Computed values

PET-OMat-S (machine-learned potential) gives ordered Sn₀.₃Ge₀.₃Si₀.₄ [No. 44] a cell volume V of 514.7 Å³, a number of atoms in the cell of 20 and a volume per atom of 25.73 Å³. r2SCAN+D4 predicts that ThTeF₂ [No. 160] has a unit cell volume (hexagonal axes) of 246.6 Å³ and a number of atoms in the cell of 12. PBEsol predicts that ordered Mg₀.₅Zn₀.₅O [No. 187] has a unit-cell volume of 44.77 Å³ and a number of atoms in the cell of 4. r2SCAN+rVV10 gives LaMg₃As₃ [No. 148] a conventional cell volume (hexagonal axes) of 1073 Å³ and a number of atoms in the cell of 42. r2SCAN+rVV10 gives KNa2Tl3I6 [C2/m] a unit cell volume of 939.6 Å³ and a number of atoms in the cell of 24. PBEsol predicts that RbLiCuSe₂ [No. 119] has a unit cell volume (10 atoms) of 222.3 Å³. PBEsol gives delafossite AgInO2 [R-3m] a unit cell volume (hexagonal axes) of 175.2 Å³ and a number of atoms in the cell of 12. r2SCAN predicts that NaYLuF₇ [No. 38] has a cell volume (Z = 2) of 326.6 Å³ and a volume per atom of 16.33 Å³. r2SCAN predicts that HfMoSb₄ [No. 8] has a cell volume of 277.3 Å³ and a number of formula units Z of 2. MACE-MPA-0 (machine-learned potential) gives MnFe2CoNi8 [Pmmm] a unit cell volume (12 atoms) of 135.4 Å³ and a volume per atom of 11.28 Å³. r2SCAN+rVV10 gives AgAu₂GeS₄ [No. 23] a cell volume (16 atoms) of 342.6 Å³. r2SCAN gives TaNi₂Si₂ [No. 69] a conventional cell volume of 253.0 Å³ and a number of atoms in the cell of 20. PBEsol gives LiAgTe [No. 187] a unit cell volume (Z = 1) of 75.45 Å³. MACE-MPA-0 (machine-learned potential) gives LaYTaNbO₈ [No. 3] a unit cell volume of 161.3 Å³ and a number of formula units Z of 1. MACE-MPA-0 (machine-learned potential) predicts that Ga2Sc2P3N [I4/mmm] has a unit cell volume (16 atoms) of 263.6 Å³. PBEsol gives BVC₂ [No. 156] a unit cell volume (8 atoms) of 70.09 Å³. PBE gives TiMn2Ir5B2 [P4/mbm] a conventional cell volume (Z = 2) of 264.6 Å³. r2SCAN gives Ga₄Sb₂O₉ [No. 55] a conventional cell volume of 383.7 Å³ and a number of atoms in the cell of 30. GFN1-xTB (tight binding) predicts that Ge₂Si₇C [No. 8] has a conventional cell volume of 409.6 Å³ and a number of formula units Z of 2. HSE06 gives LiCd₂GaTe₄ [No. 121] a volume of the unit cell of 523.4 Å³, a number of formula units Z of 2 and a volume per atom of 32.72 Å³. PBEsol gives Cd₅Zn₂S₆Se [No. 160] a conventional cell volume (hexagonal axes, 42 atoms) of 992.4 Å³ and a volume per atom of 23.63 Å³. r2SCAN predicts that RbPtF₆ [No. 166] has a unit-cell volume (hexagonal axes, 24 atoms) of 383.7 Å³ and a volume per atom of 15.99 Å³. WC predicts that hcp elemental cadmium [No. 194] has a conventional cell volume of 42.22 Å³ and a number of atoms in the cell of 2. optB88-vdW predicts that Os₃As₂ [No. 164] has a unit cell volume of 80.12 Å³ and a number of formula units Z of 1.